Calculated properties

According to an optimally tuned hybrid (PBE-based, with a spin-orbit correction), MoBa₃O₆ [P2₁/c, #14] has a calculated excess of the least direct gap over the band gap, by the optimally tuned hybrid of 0.13 eV. According to an optimally tuned hybrid (PBE-based, with a spin-orbit correction), Ca2Ga2Se2S3 [P-3m1] has a calculated excess of the least direct gap over the band gap, by the optimally tuned hybrid of 0.00 eV.